Computed values

formula	symmetry	theory	remark	result
CeCr$_2$IO$_8$	Cmmm, orthorhombic	r2SCAN meta-GGA	-	total spin moment per formula unit 0.00 μB
PbNiMnO$_6$	P312, trigonal	r²SCAN+U	-	net magnetic moment per formula unit 0.00 μB
TlAg$_2$MoCl$_6$	R$\bar{3}$, rhombohedral	r²SCAN+U+rVV10	-	net moment 0.00 μB/formula unit
Pt$_4$Co$_4$Si$_3$Ge	Pm, monoclinic	N12	another spin order may be lower	net moment 2.26 μB per formula unit
rhombohedral barium titanium oxide	R3m, rhombohedral	r2SCAN meta-GGA	-	magnetic moment 0.00 μB/formula unit
LuPb2	P6/mmm	r2SCAN meta-GGA	-	magnetic moment 0.00 μB per formula unit
Li$_2$CrCl$_4$	Fdd2, orthorhombic	r²SCAN+U	-	total spin moment 4.00 μB/formula unit
MoAu$_5$	Amm2, orthorhombic	HSE06 hybrid DFT	another spin order may be lower	net magnetic moment 1.59 μB/formula unit
Ta2Nb	Cmme	r2SCAN meta-GGA	-	net moment 0.00 μB per formula unit
Mg$_8$In	I4/mmm, tetragonal	r2SCAN meta-GGA	-	magnetic moment per formula unit 0.00 μB
NbSe$_2$ICl	P$\bar{1}$, triclinic	r²SCAN+rVV10	-	net magnetic moment per formula unit 0.00 μB
K$_2$NiCl$_5$	I4mm, tetragonal	DFT-LDA	-	total magnetic moment 1.00 μB per formula unit